DFT results

When a largely disordered Sr$_3$Ag gate on HfO$_2$, interfacial oxygen 4.5 nm⁻² is calculated with r2SCAN (remark: a learned potential made the glass), the vacuum work function of the electrode cleaved from the insulator is 2.891 eV.